Calculated properties

Compound  Space group  Case  Theory  Remark  Result  experiment
monolayer PdSe2 on Sb(0001)  -  -  r2SCAN+rVV10  -  unrelaxed work of separation 0.308 J/m²; spacing 2.983 Å; work function of the contact 4.422 eV; change of vacuum level on adding the sheet 0.151 eV  -
a-TeO2-Li2O (molar ratio 80:20)  -  -  r2SCAN+rVV10  a learned potential made the glass  density 4.95 g/cm³  -
tetragonal ScHfGa2  P4/mmm  -  r²SCAN  -  absorption of a small sphere in water (400 to 700 nm) 13 μm²/μm³; absorption of a small sphere in water (700 to 1350 nm) 7.1 μm²/μm³  -
rhombohedral InAlS3  R3c  under uniaxial strain of -4.5% in the [0001] direction  PET-OMat-S (machine-learned potential)  -  mean lattice thermal conductivity at 300 K 3.226 W/(m K); lattice thermal conductivity across the c axis at 300 K 2.885 W/(m K); lattice thermal conductivity along the c axis at 300 K 3.909 W/(m K); mean lattice thermal conductivity at 300 K with a single isotope of each element 3.232 W/(m K)  -
monoclinic FeNi  C2/m  -  r²SCAN  -  absorption of a small sphere in water (400 to 700 nm) 14 μm²/μm³; absorption of a small sphere in water (700 to 1350 nm) 4.5 μm²/μm³  -
orthorhombic V3GaN  Cmcm  -  r²SCAN  -  density of states within about 0.4 eV of the Fermi level 0.718 states/eV per atom; highest zone-centre vibration of the computed cell 647.6 cm⁻¹  -
orthorhombic TiP2 (titanium diphosphide)  Pnma  electron carriers  r2SCAN with spin–orbit coupling  The undoped crystal's own electrons and holes change the coefficient by 10 μV/K or more up to 10²¹ per cm³ at 300 K, up to 10²¹ at 600 K and up to 10²¹ at 900 K, and the second set's often at heavier doping and lower temperature too. Those values hang on the overlap, and on giving electrons and holes the same relaxation time. r2SCAN can close a real gap  highest power factor over relaxation time (300 K) 7.6 ×10¹⁰ W/(m K² s); highest power factor over relaxation time (600 K) 13 ×10¹⁰ W/(m K² s); highest power factor over relaxation time (900 K) 17 ×10¹⁰ W/(m K² s)  -
monoclinic CsBr2  C2/m  in the FrBr2 lattice  HSE06  -  lowest optical phonon at the zone centre (negative if imaginary) 16.02 cm⁻¹  -
rhombohedral RbNa2InBr6  R3  -  r2SCAN+rVV10  -  quadrupole coupling size (In) 13.8 MHz; highest NQR line (In) 2.30 MHz  -
wurtzite cadmium monosulfide  P63mc  -  PBEsol  -  mean electron mass 0.12 electron masses  electron mass 0.2 m_e (0 K)
orthorhombic PtAuZn2  Pmmm  -  r²SCAN  -  states at Fermi level with spin-orbit coupling 0.25 per eV per atom  -
tetragonal Nb2Co2AlBi  I-42d  absolute temperature 600 K  r²SCAN  -  cubic forces at classical thermal displacements percent of harmonic 16; four phonon percent of heat carrying phonons scattering 4; tunnelling percent of conductivity 4  -